r2SCAN gives PaCm2O6 in Immm, #71 a calculated band gap of the insulating spin channel of 3.73 eV.
r2SCAN predicts that Ce2N2Se in P-3m1, #164 (T = 600 K) has an upper cut-off frequency enclosing 50% of the integrated spectral thermal conductivity κ(ω) for 100 nm grains of 88 1/cm and an upper cut-off frequency enclosing 90% of the integrated spectral thermal conductivity κ(ω) for 100 nm grains of 139 1/cm.
r2SCAN+U predicts that C16H12N4O22Rb2U in P-1, #2 has a volume per atom of 11.7 Å³ per atom.
r2SCAN predicts that Ag3Au in I4/mmm, #139 has a density of states at the Fermi level with spin-orbit coupling of 0.25 per eV per atom.
HSE06 predicts that S6TeTi2 in C2/m, #12 has a calculated energy gap of 0.66 eV.
PET-OMat-S (machine-learned potential) gives Al3Cu10Ni in P3m1, #156 an E_form of -0.03 eV per atom.
r2SCAN gives HgO6Pt3 in Cmmm, #65 a density of 12.27 g cm⁻³, a ΔE vs. competing phases of -57 meV atom⁻¹ and an energy of cohesion of 4.09 eV per atom. In experiments on HgO6Pt3 (phase not stated), the density is 12.33 g/cm³ (pycnometry).
PBEsol gives CdCu2Ru2Zn3 in Fmmm, #69 a lowest Γ-point phonon frequency excluding acoustic modes (imaginary reported as negative) of 62.46 1/cm.
r2SCAN+rVV10 predicts that K2NpPaS4 in P2/m, #10 has a volume per atom of 26.3 Å³ per atom.
HSE06 gives ScSe2 in C2/m, #12 a calculated minimum direct band gap of 2.03 eV and a calculated band-gap energy (incl. SOC) of 1.91 eV.
r2SCAN+rVV10, against HSE06's band edges gives a K-on-Rh substitution in Cl7RhSe2 in P21/c, #14 an acceptor ionisation energy (E_A − E_V) of 1.98 eV and a deepest defect level measured from the nearest band edge of 1.27 eV.
HSE06+SOC predicts that mobile electrons in ferrielectric CIPS has a thermoelectric power at 600 K and a carrier density of 1e+18 cm⁻³ of -462 μV K⁻¹, a thermoelectric power at 600 K and a carrier density of 1e+19 cm⁻³ of -268 μV K⁻¹, a thermoelectric power at 600 K and a carrier density of 1e+20 cm⁻³ of -107 μV K⁻¹ and a thermoelectric power at 600 K and a carrier density of 1e+21 cm⁻³ of -51 μV K⁻¹.